| compound | space group | method | result |
|---|---|---|---|
| In2Ga3AlN6 | Cm | GGA-PBEsol | cell volume 300.9 Å³; number of atoms in the cell 24 |
| double perovskite NbInBa2O6 | - | r²SCAN | unit-cell volume 573.2 Å³; number of atoms in the cell 40 |
| ZrSiO4 | Pmc21, orthorhombic | RPBE | volume of the conventional unit cell (Z = 2) 185.1 Å³ |
| Mo2ZrSe4Te2 | Cm, monoclinic | rVV10 | unit cell volume 440.0 Å³; number of atoms in the cell 18 |
| wurtzite GaSb | P63mc, hexagonal | PET-MAD-S 1.6 (machine-learned potential) | cell volume V 115.7 Å³; number of atoms in the cell 4 |
| GeBi3InSe7 | P3m1, trigonal | r²SCAN+rVV10 | unit-cell volume (12 atoms) 325.0 Å³; volume per atom 27.09 Å³ |
| W4CrNbCN5 | Pm, monoclinic | MACE-MPA-0 (machine-learned potential) | conventional cell volume (Z = 1) 118.8 Å³ |
| Eu3Cu2Se4 | R-3m | r²SCAN | conventional cell volume (hexagonal axes, Z = 6) 1304 Å³; volume per atom 24.15 Å³ |